Calculated properties

According to r²SCAN+U, AsFeNi2O6 (space group R3) has a basal-plane hole effective mass of 4.9 m_0 and an effective mass of holes in the c direction of 34 m_0.
According to r²SCAN, GaInO6Zn3 (space group R3m) has a basal-plane hole effective mass of 1.5 m_0.